{"formula": "iron gallium silicide (FeGa2Si)", "sg": "P6_3/mmc", "case": "-3.6% biaxial strain in the (0001) plane, other dimensions held", "xc": "HSE06", "lowest ω_opt(Γ) (< 0 if imaginary) [1/cm]": 119.9}
{"formula": "cadmium zinc indium oxide (CdZn2In2O6)", "sg": "R3m", "case": "at 5 GPa", "xc": "LDA+U", "calculated direct gap Eg,dir [eV]": 0.733}
{"formula": "Ca-Mn-Ir compound Ca2MnIr2", "sg": "C2/c", "xc": "r2SCAN", "Mn 3d PDOS per atom integrated over occupied states": 5.6, "normalized first moment of the occupied Mn 3d projected density of states about EF [eV]": -2.98, "Ir 5d PDOS per atom integrated over occupied states": 8.5, "normalized first moment of the occupied Ir 5d projected density of states about EF [eV]": -2.45}
{"formula": "nickel scandium oxide (Ni2Sc2O7)", "sg": "Fd-3m", "xc": "r²SCAN+U", "electronic part of the relative permittivity (εel)": 10.4, "ionic part of the relative permittivity": 10.8, "refr. index": 3.22, "birefringence": 0.000, "optical reflectivity at photon energies below Eg": 0.276, "clamped-ion polarisability [Å³ per formula unit]": 19.1}
{"formula": "potassium lanthanum plutonium oxide (K2LaPuO4)", "sg": "P2/m", "xc": "r²SCAN+U", "mean atoms-in-molecules (AIM) charge on K [e]": 0.81, "mean atoms-in-molecules (AIM) charge on La [e]": 2.03, "mean atoms-in-molecules (AIM) charge on Pu [e]": 2.01, "mean atoms-in-molecules (AIM) charge on O [e]": -1.41}
{"formula": "rhenium chloride (ReCl6)", "sg": "R-3", "xc": "r²SCAN+rVV10", "electric field gradient (EFG) Vzz at rhenium nuclei [×10²¹ V/m²]": -2.40, "η of the EFG at Re": 0.00, "magnitude of CQ(Re) [MHz]": 112, "highest Re NQR frequency [MHz]": 33.7, "electric field gradient (EFG) Vzz at chlorine nuclei [×10²¹ V/m²]": 12.1, "η of the EFG at Cl": 0.12}
{"formula": "ordered Ta0.5Nb0.5", "sg": "P2_1/m", "xc": "r2SCAN", "magnitude of CQ(Nb) [MHz]": 9.77, "highest Nb NQR frequency [MHz]": 1.62}
{"formula": "hafnium iron phosphide (Hf2FeP)", "sg": "P2_1/m", "xc": "r2SCAN", "electric field gradient (EFG) Vzz at iron nuclei [×10²¹ V/m²]": 5.99, "η of the EFG at Fe": 0.70, "electric field gradient (EFG) Vzz at phosphorus nuclei [×10²¹ V/m²]": -1.09, "η of the EFG at P": 0.75}
{"formula": "C6H10Cl2N2", "sg": "C2/c", "xc": "r²SCAN+rVV10 shifted to the HSE06 gap", "long-wavelength refractive index": 1.73, "electronic part of the relative permittivity (εel)": 3.01, "optical constant n at 589 nm": 1.77, "long-wavelength Δn": 0.210, "optical anisotropy Δn (589 nm)": 0.232, "Abbe no.": 31}
{"formula": "Ca-Sc-Zn-Ga compound CaScZnGa", "sg": "F-43m", "xc": "r2SCAN", "shortest Ca–Zn bond length [Å]": 3.01, "shortest Sc–Ga bond length [Å]": 3.01}
{"formula": "Sn4AsI3Br2", "sg": "C2/m", "xc": "HSE06", "volumetric mass density [g/cm3]": 4.865, "mean nearest-neighbor separation [Å]": 3.020, "a [Å]": 19.33, "lattice parameter b [Å]": 4.421, "c [Å]": 8.972, "β (conventional cell) [degrees]": 103.9}
{"formula": "BaNbF7", "sg": "P21/m", "xc": "HSE06", "electronic part of the relative permittivity (εel)": 2.39, "refr. index": 1.55, "birefringence": 0.030, "optical reflectivity at photon energies below Eg": 0.046, "clamped-ion polarisability [Å³ per formula unit]": 9.89}